Computed values

monoclinic Sr2SiO4 (P21/m) | DFT-PBEsol | volume of the conventional unit cell (14 atoms) 204.3 Å³
tetragonal MgNa2SiSe4 (I-42m) | DFT-HSE06 | volume of the conventional unit cell 439.3 Å³ | number of formula units Z 2
cubic Nb3Co (Fm-3m) | DFT-PBEsol | volume of the conventional unit cell 248.0 Å³ | number of atoms in the cell 16
monoclinic BiSbS4 (Cm) | r2SCAN+D3(BJ) | volume of the conventional unit cell (24 atoms) 571.8 Å³ | volume per atom 23.83 Å³